Simulation summary

lanthanum scandium silicide (La₂Sc₃Si₄) [Pnma, no. 62] was studied in r²SCAN, where its average La Bader charge equals 1.32 e, its average Sc Bader charge equals 1.48 e and its average Si Bader charge equals -1.77 e.
sodium magnesium technetium nitride (NaMg₂TcN₄) [Pmn2₁, no. 31] was studied in r²SCAN, where its average Na Bader charge equals 0.85 e, its average Mg Bader charge equals 1.71 e, its average Tc Bader charge equals 2.05 e and its average N Bader charge equals -1.58 e.
magnesium nickel antimonide (Mg₄Ni₅Sb₄) [R3m, no. 160] was studied in r²SCAN, where its average Mg Bader charge equals 1.60 e, its average Ni Bader charge equals -0.77 e and its average Sb Bader charge equals -0.65 e.
Within r²SCAN, calcium gold germanide (Ca₆Au₃Ge₅) [Cm, no. 8] is found to have an average Ca Bader charge of 1.39 e, an average Au Bader charge of -1.00 e and an average Ge Bader charge of -1.07 e.
Within r²SCAN, K₃Sb₂(NO₃)₂F₇ [C2/m, no. 12] is found to have an average K Bader charge of 0.91 e, an average Sb Bader charge of 2.20 e, an average N Bader charge of 0.89 e, an average O Bader charge of -0.59 e and an average F Bader charge of -0.76 e.
Within r²SCAN, strontium silver silicide (Sr₃AgSi₂) [Pnma, no. 62] is found to have an average Sr Bader charge of 1.33 e, an average Ag Bader charge of -0.76 e and an average Si Bader charge of -1.62 e.
Within r2SCAN+U+rVV10, CrSiF₆·4H₂O [P2₁/c, no. 14] is found to have an average Cr Bader charge of 1.58 e, an average H Bader charge of 0.65 e, an average Si Bader charge of 3.41 e, an average O Bader charge of -1.25 e and an average F Bader charge of -0.86 e.
magnesium iridium phosphide (MgIrP) [P2₁/c, no. 14] was studied in r²SCAN, where its average Mg Bader charge equals 1.64 e, its average Ir Bader charge equals -1.25 e and its average P Bader charge equals -0.39 e.
Within r2SCAN+U, InCrTeO6 [P-31c] is found to have an average In Bader charge of 2.08 e, an average Cr Bader charge of 1.89 e, an average Te Bader charge of 3.44 e and an average O Bader charge of -1.24 e.
AuSeO₃ [P1̄, no. 2] was studied in r2SCAN+rVV10, where its average Au Bader charge equals 0.89 e, its average Se Bader charge equals 2.10 e and its average O Bader charge equals -1.00 e.
Within r²SCAN, calcium zinc germanide (CaZn₄Ge₃) [P4/mmm, no. 123] is found to have an average Ca Bader charge of 1.43 e, an average Zn Bader charge of 0.24 e and an average Ge Bader charge of -0.80 e.
vanadium aluminum phosphide (V₆AlP) [Pm3̄, no. 200] was studied in r²SCAN, where its average V Bader charge equals 0.34 e, its average Al Bader charge equals -0.39 e and its average P Bader charge equals -1.65 e.
zeta-Cu₁₀Sn₃ [P6₃/m, no. 176] was studied in r²SCAN, where its average Cu Bader charge equals -0.08 e and its average Sn Bader charge equals 0.26 e.
Within r²SCAN, lanthanum aluminum silicide (La₂Al₃Si₂) [C2/m, no. 12] is found to have an average La Bader charge of 1.22 e, an average Al Bader charge of 0.20 e and an average Si Bader charge of -1.52 e.
intermetallic YbPt [Pnma, no. 62] was studied in r²SCAN, where its average Yb Bader charge equals 1.49 e and its average Pt Bader charge equals -1.49 e.
Within r2SCAN+rVV10, Sr2RhP [R3m] is found to have an average Sr Bader charge of 0.95 e, an average Rh Bader charge of -0.88 e and an average P Bader charge of -1.02 e.
kappa-phase Hf₉Mo₄Co was studied in r²SCAN, where its average Hf Bader charge equals 0.84 e, its average Mo Bader charge equals -1.30 e and its average Co Bader charge equals -2.39 e.
strontium platinum gallium germanide (Sr₂Pt₃GaGe₄) [P4̄m2, no. 115] was studied in r²SCAN, where its average Sr Bader charge equals 1.41 e, its average Pt Bader charge equals -1.16 e, its average Ga Bader charge equals 0.17 e and its average Ge Bader charge equals 0.12 e.
intermetallic Ti₈AlBi₂ [C2/m, no. 12] was studied in r²SCAN, where its average Ti Bader charge equals 0.49 e, its average Al Bader charge equals -1.06 e and its average Bi Bader charge equals -1.43 e.
niobium cobalt silicide (Nb₂CoSi₂) [Immm, no. 71] was studied in r²SCAN, where its average Nb Bader charge equals 1.06 e, its average Co Bader charge equals -0.88 e and its average Si Bader charge equals -0.62 e.
Within r²SCAN, intermetallic La₂Mg₄CoIr [Amm2, no. 38] is found to have an average La Bader charge of 1.09 e, an average Mg Bader charge of 1.02 e, an average Co Bader charge of -2.78 e and an average Ir Bader charge of -3.50 e.
intermetallic Ti₅Au [Cmmm, no. 65] was studied in r²SCAN, where its average Au Bader charge equals -2.41 e.
Within r²SCAN, MgAlF5 [Immm] is found to have an average Mg Bader charge of 1.81 e, an average Al Bader charge of 2.65 e and an average F Bader charge of -0.89 e.
BaMgGeSe₄ [P2₁/m, no. 11] was studied in r2SCAN+rVV10, where its average Ba Bader charge equals 1.49 e, its average Mg Bader charge equals 1.67 e, its average Ge Bader charge equals 1.04 e and its average Se Bader charge equals -1.05 e.
Within r2SCAN+rVV10, C₈H₁₄O₁₀ [P2₁/c, no. 14] is found to have an average C Bader charge of 0.85 e, an average H Bader charge of 0.40 e and an average O Bader charge of -1.25 e.
Within r²SCAN, intermetallic U₂Co₂Al [P4/mbm, no. 127] is found to have an average U Bader charge of 0.97 e, an average Co Bader charge of -1.24 e and an average Al Bader charge of 0.53 e.
Within r²SCAN, BaSrPt8B2 [P6/mmm] is found to have an average Ba Bader charge of 1.33 e, an average Sr Bader charge of 1.43 e, an average Pt Bader charge of -0.43 e and an average B Bader charge of 0.33 e.
Within r²SCAN, intermetallic YScAg₆ [C2/m, no. 12] is found to have an average Y Bader charge of 1.72 e, an average Sc Bader charge of 1.61 e and an average Ag Bader charge of -0.55 e.
Cs₃SnGe₂Br₉ [P3̄m1, no. 164] was studied in r2SCAN+rVV10, where its average Cs Bader charge equals 0.87 e, its average Sn Bader charge equals 1.19 e, its average Ge Bader charge equals 0.99 e and its average Br Bader charge equals -0.64 e.
Within r²SCAN, intermetallic Ta₄Nb₅V [P4/mmm, no. 123] is found to have an average Ta Bader charge of -0.12 e, an average Nb Bader charge of 0.06 e and an average V Bader charge of 0.17 e.
Sc2SiP [Cmcm] was studied in r²SCAN, where its average Sc Bader charge equals 1.59 e, its average Si Bader charge equals -1.35 e and its average P Bader charge equals -1.83 e.
intermetallic Y₃AgZn₃ [C2/m, no. 12] was studied in r²SCAN, where its average Y Bader charge equals 1.53 e, its average Ag Bader charge equals -1.04 e and its average Zn Bader charge equals -1.18 e.